Na2YInI6 (space group R3) by HSE06 hybrid DFT → volume of the unit cell (hexagonal axes) 1264 Å³, number of atoms in the cell 30, volume per atom 42.14 Å³